DFT results

## tetragonal Ag$_{2}$MgSiS$_{4}$ in No. 82
DFT-r2SCAN results
EFG V$_{zz}$ (S): 10.3 ×10²¹ V/m²
S quadrupolar asymmetry parameter η$_{Q}$: 0.05
S NQCC (absolute value): 17.3 MHz
highest ν$_{NQR}$(S): 8.66 MHz

## tetragonal FePd$_{5}$As in No. 123
DFT-r2SCAN results
EFG V$_{zz}$ (Fe): 3.67 ×10²¹ V/m²
Fe quadrupolar asymmetry parameter η$_{Q}$: 0.00
EFG V$_{zz}$ (As): 0.45 ×10²¹ V/m²
As quadrupolar asymmetry parameter η$_{Q}$: 0.00
As NQCC (absolute value): 3.37 MHz
highest ν$_{NQR}$(As): 1.69 MHz